ZnCdSnGeAs4 (P1) by MACE-MPA-0 (machine-learned potential) -> conventional cell volume 633.2 Å³, number of formula units Z 3
Zr3NbCo2 (Fmm2, no. 42) by PBE -> conventional cell volume 420.2 Å³, number of formula units Z 4, volume per atom 17.51 Å³
Zr2BTe (P6_3/mmc, no. 194) by LDA -> unit cell volume (Z = 2) 147.2 Å³, volume per atom 18.40 Å³
Ir2Nb9N8 (R3m, no. 160) by LDA -> unit cell volume (hexagonal axes, Z = 3) 638.4 Å³
CoNb4Te4 (I4/m, no. 87) by LDA -> unit cell volume 374.9 Å³, number of formula units Z 2
Na6OTe2 (Fm-3m, no. 225) by r2SCAN -> volume of the unit cell (Z = 4) 892.1 Å³
ZnSF2 (R3) by r2SCAN -> unit cell volume (hexagonal axes) 1514 Å³, number of formula units Z 18
FeSnF6 (R-3, no. 148) by r2SCAN+rVV10 -> unit cell volume (hexagonal axes, 24 atoms) 313.0 Å³
KMnBr2Cl2 (R-3, no. 148) by PBE -> unit cell volume (hexagonal axes, Z = 9) 1795 Å³, volume per atom 33.24 Å³
GaO (Immm, no. 71) by PET-OMAD-S (machine-learned potential) -> volume of the conventional unit cell (Z = 4) 108.1 Å³
CuTiPSe5 (P-1, no. 2) by r2SCAN+rVV10 -> unit-cell volume (32 atoms) 763.5 Å³
Mg2SrBr6 (P-62m) by PET-MAD-S 1.6 (machine-learned potential) -> cell volume (9 atoms) 245.9 Å³
Pt2Ga3 (P-3m1, no. 164) by r2SCAN -> unit-cell volume (Z = 1) 81.93 Å³, volume per atom 16.39 Å³
ZnPdTeO6 (P312, no. 149) by r2SCAN -> unit-cell volume 100.4 Å³, number of atoms in the cell 9, volume per atom 11.16 Å³
CdScSe2 (R-3m, no. 166) by HSE06 -> unit-cell volume (hexagonal axes) 277.8 Å³, number of atoms in the cell 12
half-Heusler MgAgSb by LDA -> cell volume V (Z = 4) 262.8 Å³, volume per atom 21.90 Å³
NdNi2Ga (Pnma, no. 62) by PBE -> volume of the unit cell 273.3 Å³, number of formula units Z 4, volume per atom 17.08 Å³
Th2IrN2 (I4/mmm, no. 139) by r2SCAN -> volume of the conventional unit cell 195.9 Å³, number of atoms in the cell 10, volume per atom 19.59 Å³
CdZnO2 (I41/amd) by r2SCAN -> conventional cell volume 185.2 Å³, number of formula units Z 4
Ti3SnO8 (C222, no. 21) by PET-OMat-S (machine-learned potential) -> unit cell volume 298.5 Å³, number of formula units Z 2
A15 V3Sn (Pm-3n, no. 223) by PBEsol -> unit cell volume (8 atoms) 117.7 Å³
Ba2FeWO6 double perovskite (Fm-3m, no. 225) by HSE06 -> unit cell volume 539.6 Å³, number of formula units Z 4
Ba2LaVO6 (Fm-3m, no. 225) by r2SCAN -> cell volume V (40 atoms) 608.4 Å³
AlS (Fm-3m, no. 225) by vdW-DF-cx -> conventional cell volume 139.1 Å³, number of formula units Z 4, volume per atom 17.38 Å³
Rb2(NO2)(OH)·H2O (Pm) by r2SCAN+rVV10 -> unit cell volume 143.5 Å³, number of atoms in the cell 10
monoclinic NiP2 (C2/c) by PBEsol -> conventional cell volume (Z = 4) 170.5 Å³
FrAuSe (Cmcm) by PBEsol -> volume of the unit cell 442.5 Å³, number of atoms in the cell 12
Mn3Zn5 (Cmmm, no. 65) by r2SCAN -> unit cell volume (16 atoms) 225.3 Å³
CeRuSn (C2/m, no. 12) by PBEsol -> volume of the unit cell (12 atoms) 264.8 Å³
CrNiRh2 (I4/mmm, no. 139) by r2SCAN -> conventional cell volume 102.7 Å³, number of formula units Z 2
Zn23Cr7HfGeN32 (Cm, no. 8) by r2SCAN -> conventional cell volume 1466 Å³, number of formula units Z 2
Cs2Ge2Se5 (P21/c) by PBEsol -> conventional cell volume 2693 Å³, number of formula units Z 8